HSE06 predicts that Cd5S3Se2 (space group Immm) has a conventional cell volume of 427.7 Å³ and a number of formula units Z of 2.

r²SCAN gives BaAl2Sb2O7 (space group R32) a conventional cell volume (hexagonal axes, Z = 3) of 620.3 Å³ and a volume per atom of 17.23 Å³.

PBE gives C15 CaAl2 (space group Fd-3m) a unit cell volume (Z = 8) of 516.9 Å³.

PET-MAD-S 1.6+D3(BJ) (machine-learned potential) predicts that RbMg4Sb3 (space group P4/mmm) has a volume of the conventional unit cell (Z = 1) of 240.7 Å³.

PBEsol gives Mg2Ag4SnGeSe8 (space group C2) a conventional cell volume of 830.6 Å³ and a number of formula units Z of 2.

PET-OMat-S (machine-learned potential) predicts that MgMn4S6 (space group R-3) has a volume of the unit cell (hexagonal axes, Z = 3) of 585.8 Å³.

PBEsol predicts that ordered Na0.75Li0.25S (space group P-3m1) has a conventional cell volume of 161.9 Å³ and a number of atoms in the cell of 8.

PBEsol predicts that PbSi5N8 (space group R-3m) has a conventional cell volume (hexagonal axes, Z = 3) of 394.8 Å³ and a volume per atom of 9.400 Å³.

PET-MAD-S 1.6 (machine-learned potential) predicts that Sr2MgAs2 (space group Cmc2_1) has a volume of the unit cell of 576.7 Å³, a number of formula units Z of 4 and a volume per atom of 28.83 Å³.

optB86b-vdW gives Bi4TeSe5 (space group Cm) a unit cell volume of 605.0 Å³ and a number of atoms in the cell of 20.

PBEsol predicts that Ag2Li2TiS4 (space group I-42m) has a volume of the unit cell (18 atoms) of 365.1 Å³.

r²SCAN gives maleevite (BaSi2B2O8) a cell volume V of 606.8 Å³ and a number of formula units Z of 4.

SevenNet-0 (machine-learned potential) gives ordered Hf0.5Ti0.5O2 (space group I4_1/a) a unit cell volume of 257.7 Å³ and a number of atoms in the cell of 24.

PBEsol predicts that Ti4SiGe3 (space group Cm) has a cell volume of 245.4 Å³, a number of formula units Z of 2 and a volume per atom of 15.34 Å³.

PBEsol gives TiCrAlC (space group P3m1) a volume of the unit cell of 193.6 Å³, a number of atoms in the cell of 16 and a volume per atom of 12.10 Å³.

r²SCAN predicts that V12AlAs3 (space group Pmmm) has a cell volume of 211.2 Å³ and a number of atoms in the cell of 16.

r²SCAN predicts that MoCr2Ge (space group P42/mmc) has a unit-cell volume of 111.0 Å³ and a number of formula units Z of 2.

HSE06 gives TiSi3C4 (space group P3m1) a unit-cell volume (Z = 1) of 87.44 Å³.

r²SCAN gives W2ReTcB2 (space group Cm) a cell volume (12 atoms) of 141.6 Å³.

LDA predicts that CoNi7 (space group Fm-3m) has a cell volume V (Z = 4) of 321.1 Å³.

r2SCAN+rVV10 predicts that C2H5O5P (space group P2_12_12_1) has a volume of the unit cell of 456.6 Å³ and a number of formula units Z of 4.

r²SCAN gives GeSnSTe (space group R3m) a unit cell volume (hexagonal axes) of 643.0 Å³ and a number of formula units Z of 6.

PET-OMAD-S (machine-learned potential) gives In2AlP2Sb (space group P3m1) a unit cell volume (6 atoms) of 157.6 Å³ and a volume per atom of 26.26 Å³.

MACE-MPA-0 (machine-learned potential) gives BaSrRu2O6 (space group Imm2) a cell volume V of 260.2 Å³ and a number of formula units Z of 2.

r²SCAN predicts that Ba4Ga2O7 (space group P2_1/c) has a unit cell volume (Z = 6) of 1364 Å³.

HSE06 gives RaF2 (space group Fm-3m) a unit cell volume (Z = 4) of 262.3 Å³.

vdW-DF-cx predicts that W2RhCu (space group I4/mmm) has a conventional cell volume (Z = 2) of 112.8 Å³ and a volume per atom of 14.10 Å³.

r2SCAN+D3(BJ)-ATM gives LaPdCu2 (space group R3m) a cell volume (hexagonal axes, Z = 3) of 228.9 Å³.

PBEsol predicts that WMoO6 (space group P4/n) has a cell volume V of 215.6 Å³ and a number of formula units Z of 2.

r²SCAN predicts that Cd2Sn5S7 (space group R3m) has a volume of the conventional unit cell (hexagonal axes, Z = 3) of 1325 Å³.

r2SCAN+U gives Ca2NiCoO6 (space group I4/m) a volume of the unit cell of 207.8 Å³ and a number of formula units Z of 2.

PET-MAD-S 1.6+D3(BJ) (machine-learned potential) predicts that Ca2HfZrS6 (space group R3) has a cell volume V (hexagonal axes) of 698.7 Å³ and a number of formula units Z of 3.